formula; symmetry; system; functional; remark; result
NiRu₂W; #123; -; PBEsol; -; computed bandgap energy 0.0 eV
Ta₂Zn₃O₈; #15; (110) surface plane, terminated by 2 O over Zn, from the bulk band edges; r2SCAN; -; E_vac − E_CBM 3.4 eV
RhFe; #129; -; r2SCAN; -; "crystal density 9.94 g/cm^3; energy of cohesion 5.15 eV/atom; DOS(E_F) 0.545 per eV per atom"
Ir₂Ba₃O₇; #139; -; r2SCAN; -; "d(log moment)/d(log volume) 1.79; bulk modulus 140 GPa"
Zr₂AgK₃Se₆; #12; -; r²SCAN+rVV10; -; volume per atom 26 Å³ per atom
PoCl; #12; +1.5% biaxial strain parallel to (001); r²SCAN+D3(BJ); -; lowest optical phonon frequency at Γ (imaginary shown as negative) 31.73 1/cm
Co₂RuNb; #123; +3% [001]/[110] shear strain; r2SCAN; -; "D(E) averaged from about 0.2 eV below to about 0.2 eV above E_F 0.907 states/eV per atom; ⟨v_F⟩ 3.541 10⁵ m/s; elastic strain energy 6.249 meV per atom; shear stress τ 5.316 GPa"
TlPdSe; #12; -; PBEsol; doubtful: it relaxed to a cell whose proportions differ from the given one's by over 8%; D(E) averaged from about 0.2 eV below to about 0.2 eV above E_F 0.267 states/eV per atom